1. low-temperature argyrodite Li6AsS5I: r²SCAN (remark: signs depend on the cell's orientation) e11 -0.11 C/m2, e12 0.23 C/m2, e13 -0.05 C/m2, e15 -0.15 C/m2, e24 -0.14 C/m2, e26 0.21 C/m2
2. PdGeS (Pca2_1): r²SCAN (remark: signs depend on the cell's orientation) e15 0.27 C/m2, e24 0.16 C/m2, e31 0.58 C/m2, e32 -0.07 C/m2, e33 -0.18 C/m2
3. Ti3Pt4Sb4 (I-42m): r²SCAN (remark: signs depend on the cell's orientation) e14 -0.30 C/m2, e36 -0.29 C/m2
4. Ca4MgNi3Si8O24 (C2): r2SCAN+U and HSE06 (remark: signs depend on the cell's orientation) e14 -0.05 C/m2, e16 -0.01 C/m2, e21 0.01 C/m2, e22 -0.04 C/m2, e23 0.00 C/m2, e25 -0.01 C/m2